NbTiCo₁₀ (space group P312), at 1.5 GPa / PBEsol+DMFT / electronic heat capacity coefficient γ: 94.93 mJ/(mol K²)
anti-CdI2-type Ti2O (space group P-3m1), +6.75% shear strain between [0001] and [1-100] / PBEsol+DMFT / electronic heat capacity coefficient γ: 3.111 mJ/(mol K²)
Mo₂Si (space group I4/mcm) / PBEsol+DMFT / electronic heat capacity coefficient γ: 5.976 mJ/(mol K²)
TaW₂Ti (space group Imm2) / PBEsol+DMFT / electronic heat capacity coefficient γ: 8.692 mJ/(mol K²)
WFe₂AuN (space group P4/mmm), on the lattice of CrFe2AuN / PBEsol+DMFT / electronic heat capacity coefficient γ: 38.350 mJ/(mol K²)
La₄Co₂Zn₃ (space group P2/m) / PBEsol+DMFT / electronic heat capacity coefficient γ: 20.007 mJ/(mol K²)
SrNiSi (space group P4/nmm), +0.5% biaxial strain in the (001) plane / PBEsol+DMFT / electronic heat capacity coefficient γ: 5.067 mJ/(mol K²)
Sc4Co2NiZn (space group R-3m) / PBEsol+DMFT / electronic heat capacity coefficient γ: 20.352 mJ/(mol K²)
Hf2NbRh6Zn3 (space group Immm), -1.5% uniaxial strain along [010] / PBEsol+DMFT / electronic heat capacity coefficient γ: 11.70 mJ/(mol K²)
Co₂ZnAl₃ (space group P4/mmm), (110)-oriented surface, 4.0 Å film / PBEsol+DMFT / electronic heat capacity coefficient γ: 22.860 mJ/(mol K²)
SrCa₂Cr₃Ni₃P₆ (space group F222), at 9 GPa / PBEsol+DMFT / electronic heat capacity coefficient γ: 25.17 mJ/(mol K²)
Ti₂MoNi (space group P4/mmm), (110)-oriented surface, 4.4 Å film / PBEsol+DMFT / electronic heat capacity coefficient γ: 13.020 mJ/(mol K²)
ReWCr10 (space group C2/m) / PBEsol+DMFT / electronic heat capacity coefficient γ: 26.48 mJ/(mol K²)
CaPd₂PAs (space group I4mm) / PBEsol+DMFT / electronic heat capacity coefficient γ: 4.220 mJ/(mol K²)
Mn₂N (space group P6₃/mmc), at 4 GPa / PBEsol+DMFT / electronic heat capacity coefficient γ: 9.243 mJ/(mol K²)
Nb3Si2 (space group P4/mbm) / PBEsol+DMFT / electronic heat capacity coefficient γ: 9.865 mJ/(mol K²)
Ta₃Mo (space group P2₁/m), (010)-oriented surface, 9.2 Å film / PBEsol+DMFT / electronic heat capacity coefficient γ: 8.560 mJ/(mol K²)
Sc₃CoCu₂ (space group Cmmm), (010)-oriented surface, 13.4 Å film / PBEsol+DMFT / electronic heat capacity coefficient γ: 11.970 mJ/(mol K²)
Zr₂FeIn₃ (space group P6₃/mmc) / PBEsol+DMFT (remark: not the ground state) / electronic heat capacity coefficient γ: 47.202 mJ/(mol K²)
Ni₅Hg (space group Cmmm) / PBEsol+DMFT / electronic heat capacity coefficient γ: 86.76 mJ/(mol K²)
Au7Co (space group Fm-3m), on the lattice of Ir7Co / PBEsol+DMFT / electronic heat capacity coefficient γ: 74.240 mJ/(mol K²)
Co₃Pt₅ (space group P4/mmm) / PBEsol+DMFT / electronic heat capacity coefficient γ: 130.56 mJ/(mol K²)
Co₅Cu₇ (space group Cmmm) / PBEsol+DMFT / electronic heat capacity coefficient γ: 190.2 mJ/(mol K²)
Co₂Pt₃ (space group I4/mmm) / PBEsol+DMFT / electronic heat capacity coefficient γ: 84.40 mJ/(mol K²)
Rb2PdPtO4 (space group Amm2), +1.2% biaxial strain in the (100) plane / PBEsol+DMFT / electronic heat capacity coefficient γ: 31.032 mJ/(mol K²)
TaNi₄Al₃ (space group P4/mmm) / PBEsol+DMFT / electronic heat capacity coefficient γ: 14.104 mJ/(mol K²)
La2NiS (space group Cmcm), (001) surface, 4.1 Å film / PBEsol+DMFT (remark: doubtful: the k-mesh, or the interpolation on it, may be too coarse) / electronic heat capacity coefficient γ: 6.700 mJ/(mol K²)
Mn3Co (space group P-4m2) / PBEsol+DMFT / electronic heat capacity coefficient γ: 22.992 mJ/(mol K²)
Cu2GeS4 (space group I-42m) / PBEsol+DMFT / electronic heat capacity coefficient γ: 13.636 mJ/(mol K²)
Ir₂Co₇Ni (space group P3m1) / PBEsol+DMFT / electronic heat capacity coefficient γ: 142.7 mJ/(mol K²)
MoMn₂Al (space group Fm-3m), -4.5% biaxial strain in the (001) plane, other dimensions held / PBEsol+DMFT / electronic heat capacity coefficient γ: 23.520 mJ/(mol K²)
ScHfMo₄ (space group F-43m) / PBEsol+DMFT / electronic heat capacity coefficient γ: 11.928 mJ/(mol K²)